DFT results

monoclinic Zr4CN3 in Pm | MACE-MPA-0 (machine-learned potential) (remark: without LO-TO splitting) | highest Γ-point phonon frequency: 594 cm-1